Simulation summary

When orthorhombic Ca2LaCu4Si4 (space group Immm) is calculated with r2SCAN, the energy above hull (E_hull) is 16 meV per atom, the crystal binding energy relative to isolated atoms is 4.35 eV/atom, the electronic density of states at the Fermi level N(E_F) is 0.41 per eV per atom, the bare linear specific-heat coefficient γ_b is 10.7 mJ/(mol K²) and the crystal density is 4.76 g/cc.